Computed values

| Crystal | Method | Metal–substrate distance [angstrom] |
|---|---|---|
| Bi(0001) on PdCoO2(01−12) (delafossite structure) | r2SCAN+rVV10 | 2.04 |
| titanium nitride (001) on top of B-terminated aluminum diboride (10−14) | r2SCAN+rVV10 | 1.51 |